Computed values

Hf2Ga2Al (Fdd2); r2SCAN; ε_2 at 0.5 eV excluding the intraband (Drude) term: 51; ε_2 at 0.75 eV excluding the intraband (Drude) term: 32; ε_2 at 1 eV excluding the intraband (Drude) term: 30; ε_2 at 1.25 eV excluding the intraband (Drude) term: 20; ε_2 at 1.5 eV excluding the intraband (Drude) term: 24; ε_2 at 2 eV excluding the intraband (Drude) term: 20
Cs9ScO4 (I4/mcm); r2SCAN+rVV10; unsigned quadrupole coupling constant (QCC) of O: 1.59 MHz; highest ν_NQR(O): 0.468 MHz
CdCuOS (P4/nmm), -0.75% isotropic strain within the (100) plane; HSE06; softest optical mode frequency at q = 0 (negative if unstable): -125.0 cm^-1
AgAuGa4 (P4/mmm); r2SCAN; DOS(E_F) (with SOC): 0.29 per eV per atom